Calculated properties

Ra2InSbO6 (space group Fm-3m) by DFT (r2SCAN) -> theoretical energy band gap 1.23 eV